Computed values

According to DFT-r2SCAN, MnP-type ruthenium monophosphide has a unit cell volume (Z = 4) of 107.8 Å³.
At the B3LYP level, monoclinic Mg2TaN3 in C2/m shows a unit cell volume (24 atoms) of 253.9 Å³ and a volume per atom of 10.58 Å³.
At the DFT-r2SCAN level, tetragonal FePd3 in I4/mmm shows a unit cell volume of 115.1 Å³ and a number of atoms in the cell of 8.
According to DFT-HSE06, Sr2MnMgO2Se2 in Cm has a unit cell volume of 346.9 Å³ and a number of atoms in the cell of 16.
According to r²SCAN+U, Sr2TbMoO6 in C2/m has a unit cell volume (Z = 2) of 281.4 Å³.
At the optPBE-vdW level, SrCaRh4Sn4 in Cmmm shows a unit cell volume of 456.3 Å³ and a number of formula units Z of 2.
According to DFT-r2SCAN, orthorhombic Cu2Ni2Mo3O12 in Pnma has a unit cell volume (76 atoms) of 934.8 Å³.
At the HSE06+D3 level, orthorhombic MgSn2O5 in Cmcm shows a unit cell volume (Z = 4) of 405.1 Å³ and a volume per atom of 12.66 Å³.
According to DFT-r2SCAN, triclinic TlTa4Sb11O32 in P1 has a unit cell volume of 643.2 Å³ and a number of formula units Z of 1.
According to DFT-PBEsol, L10 iron palladium has a unit cell volume (2 atoms) of 26.52 Å³.
At the DFT-r2SCAN level, orthorhombic LaRhSn2 in Cmcm shows a unit cell volume of 381.0 Å³ and a number of formula units Z of 4.
At the r²SCAN+SOC level, monoclinic Zr2PtGe in P2_1/m shows a unit cell volume (8 atoms) of 155.1 Å³.
According to DFT (LDA), rhombohedral In4C3 in R-3m has a unit cell volume (hexagonal axes) of 344.2 Å³ and a number of atoms in the cell of 21.
At the DFT-r2SCAN level, cubic SrHfO3 (strontium hafnate) in Im-3 shows a unit cell volume (Z = 8) of 550.4 Å³.
At the DFT-HSE06 level, cubic FrCsTeCl6 in F-43m shows a unit cell volume (Z = 4) of 1263 Å³.
According to DFT-HSE06, tetragonal MgSn4Se5 in I4/m has a unit cell volume (Z = 2) of 526.2 Å³ and a volume per atom of 26.31 Å³.